First-principles data

* GaP₅ (space group #15), at 6 GPa: DFT (LDA) electronic density of states near the Fermi level (within about 0.4 eV) 0.269 states/eV per atom
* Ca₃Ge₂As₄ (space group #14), substitutional C impurity at the As site, 4e Wyckoff site, (x, y, z) = (0.03, 0.69, 0.22): DFT-HSE06 transition level ε(0/-1) measured from the VBM 0.03 eV, transition level ε(0/-1) measured down from the CBM 1.19 eV
* Zn₃₅OTe₂₇S₇ (space group #1): HSEsol theoretical density 5.58 g/cm3, E_hull (compound itself excluded from the hull) 49 meV/atom
* filled skutterudite BaRu₄P₁₂: DFT-r2SCAN temperature coefficient of resistivity at room temperature 0.41 % per K, 77 K resistivity 7.8 micro-ohm cm, 300 K resistivity of a 8 nm line along the most conductive of the three axes 160 micro-ohm cm, current-weighted carrier mean free path ℓ (300 K) 8.9 nm, τ_Drude (300 K) 18 fs, Wiedemann–Franz estimate of κ_e at room temperature 8.4 W/m·K
* La₃Al₁₅Hf₅O₃₇ (space group #9): DFT-PBEsol (remark: doubtful: the cell isn't fully relaxed) calculated direct gap E_g,dir 3.994 eV
* MnGeAsO (space group #129): r²SCAN+rVV10 highest spin moment in any atom-centred sphere 3.08 Bohr magnetons
* HfCoSi (space group Cmcm): DFT-r2SCAN Hf 5d projected DOS at the Fermi level (states/eV per Hf atom) 0.34, Co 3d projected DOS at the Fermi level (states/eV per Co atom) 0.55, Si 3p projected DOS at the Fermi level (states/eV per Si atom) 0.16
* cassiterite (SnO₂): DFT-r2SCAN principal EFG component V_zz at the Sn site 5.41 ×10²¹ V/m², EFG asymmetry parameter η at the Sn site 0.71, principal EFG component V_zz at the O site -10.5 ×10²¹ V/m², EFG asymmetry parameter η at the O site 0.12, O quadrupolar coupling constant C_Q (absolute value) 6.48 MHz, highest O NQR frequency 1.94 MHz